Calculated properties

Formula & Space group & Method & Formation energy [eV atom⁻¹] \\
\hline
Na3BiMg2O6 & C2/m & r²SCAN & -2.02 \\
orthorhombic GeAsSe & Pnna, orthorhombic & r²SCAN+rVV10 & -0.20 \\
tetragonal Tl$_2$PtBr$_4$ & P4/mmm, tetragonal & r²SCAN+rVV10 & -0.67 \\
orthorhombic WMnBe & Cmcm, orthorhombic & r²SCAN & -0.05 \\